Compound  Symmetry  Functional  Remark  p-type doping limit above the VBM [eV]  E_C − E_F at the n-type dopability limit [eV]
BaTi5O11  P21/c  r²SCAN with HSE06 band edges  only lower bounds  2.11  -0.02
CuBS2  I-42d  r²SCAN with HSE06 band edges  -  -0.75  1.49
stillwellite-type LaSiBO5  No. 144  r²SCAN with HSE06 band edges  -  1.48  2.04